Computed values

MgAl2TeO6 (C2/c) | r²SCAN | C_V at 50 K: 17 J/(mol K) | C_V at 100 K: 60 J/(mol K) | C_V at 200 K: 132 J/(mol K) | C_V at 298 K: 175 J/(mol K) | C_V at 600 K: 225 J/(mol K) | C_V at 1000 K: 240 J/(mol K)
SbSiSe3 (R-3) | r2SCAN+rVV10 | C_V at 50 K: 49.5 J/(mol K) | C_V at 100 K: 83.5 J/(mol K) | C_V at 200 K: 107.0 J/(mol K) | C_V at 298 K: 115.5 J/(mol K) | C_V at 600 K: 122.0 J/(mol K) | C_V at 1000 K: 124.0 J/(mol K)